At the MACE-MPA-0 (machine-learned potential) level, V12Cu3Ni in I4/mmm shows a conventional cell volume of 415.6 Å³ and a number of formula units Z of 2.
According to MACE-MPA-0 (machine-learned potential), LiBi in P4/mmm, #123 has a conventional cell volume of 48.17 Å³ and a number of formula units Z of 1.
According to r²SCAN+rVV10, C3H10N10O2 in P-1, #2 has a conventional cell volume (50 atoms) of 423.5 Å³.
At the DFT-PBEsol level, AlNb2Mo3Co7 in R3m, #160 shows a conventional cell volume (hexagonal axes) of 489.1 Å³ and a number of formula units Z of 3.
According to DFT-r2SCAN, Ir2ZrSi in Pnma, #62 has a conventional cell volume (16 atoms) of 248.8 Å³ and a volume per atom of 15.55 Å³.
At the DFT-r2SCAN level, InGaPAs in Pmm2, #25 shows a conventional cell volume of 96.90 Å³ and a number of atoms in the cell of 4.
At the SevenNet-l3i5 (machine-learned potential) level, Li2NbBiO6 in R-3 shows a conventional cell volume (hexagonal axes) of 352.0 Å³ and a number of atoms in the cell of 30.
At the DFT-PBEsol level, Al3GaP4S12Se4 in P1 shows a conventional cell volume of 548.6 Å³ and a number of atoms in the cell of 24.
At the r²SCAN+rVV10 level, GeSiN2S in C2, #5 shows a conventional cell volume (60 atoms) of 872.4 Å³.
At the DFT-r2SCAN level, VSn2 in P6422 (remark: doubtful) shows a conventional cell volume (9 atoms) of 177.5 Å³.
At the r²SCAN+U level, SnV2TcO8 in C2/m shows a conventional cell volume of 256.8 Å³ and a number of atoms in the cell of 24.
At the DFT-r2SCAN level, LaYRh4In2 in P-6m2, #187 shows a conventional cell volume (8 atoms) of 160.0 Å³.
At the DFT-PBEsol level, SrPd2As2 in I4/mmm, #139 shows a conventional cell volume of 194.8 Å³ and a number of formula units Z of 2.
According to DFT-PBEsol, Zr3V3C in Fd-3m, #227 has a conventional cell volume of 1767 Å³ and a number of formula units Z of 16.
According to PET-OMAD-S (machine-learned potential), Cd4ZnS5 in Imm2, #44 has a conventional cell volume of 470.5 Å³, a number of formula units Z of 2 and a volume per atom of 23.52 Å³.
At the DFT-r2SCAN level, Al35NbN36 in P3m1, #156 shows a conventional cell volume of 757.4 Å³ and a number of formula units Z of 1.
At the DFT-r2SCAN level, ScHf2 in C2/c, #15 shows a conventional cell volume (Z = 4) of 273.8 Å³ and a volume per atom of 22.82 Å³.
At the DFT-r2SCAN level, Y3Co8Ge in P6_3/mmc, #194 shows a conventional cell volume (Z = 2) of 355.2 Å³.
According to r²SCAN+U, Cs3Cu2AlMo4O16 in I-42d, #122 has a conventional cell volume (Z = 4) of 1828 Å³.
At the DFT (LDA) level, Ca2TeF2 in P-3m1, #164 shows a conventional cell volume (Z = 1) of 98.18 Å³.
At the DFT-PBEsol level, TaNbN in Cm, #8 shows a conventional cell volume (18 atoms) of 236.6 Å³ and a volume per atom of 13.15 Å³.
According to DFT-PBEsol, Cd4SSe3 in Pm, #6 has a conventional cell volume of 218.8 Å³, a number of atoms in the cell of 8 and a volume per atom of 27.35 Å³.
According to DFT-r2SCAN, HgGa2O2Se2 in P2_1, #4 has a conventional cell volume (Z = 2) of 277.6 Å³.
At the DFT-r2SCAN level, MnCoAs in F-43m shows a conventional cell volume of 170.0 Å³ and a number of atoms in the cell of 12.
According to r²SCAN+rVV10, In3Te2Se2 in C2/m, #12 has a conventional cell volume (14 atoms) of 388.8 Å³.
According to DFT-PBEsol, Mn2Co4GeSb in P4/mmm, #123 has a conventional cell volume of 97.31 Å³, a number of atoms in the cell of 8 and a volume per atom of 12.16 Å³.
According to DFT-PBEsol, CdZnSSe in P3m1, #156 has a conventional cell volume (12 atoms) of 282.2 Å³ and a volume per atom of 23.52 Å³.
At the DFT-PBEsol level, CaZnGe2N4 in I-4, #82 shows a conventional cell volume of 198.3 Å³ and a number of atoms in the cell of 16.
At the MACE-MPA-0 (machine-learned potential) level, CdSc2O4 in Fd-3m, #227 shows a conventional cell volume of 745.0 Å³ and a number of formula units Z of 8.
At the PET-OMAD-S+D3(BJ) (machine-learned potential) level, YSc3S6 in Cm, #8 shows a conventional cell volume of 409.3 Å³ and a number of atoms in the cell of 20.
At the DFT-r2SCAN level, Ta5VN3 in Cm shows a conventional cell volume of 232.1 Å³ and a number of formula units Z of 2.
According to SevenNet-0 (machine-learned potential), RbNaMoF6 in P312, #149 has a conventional cell volume of 177.2 Å³ and a number of formula units Z of 1.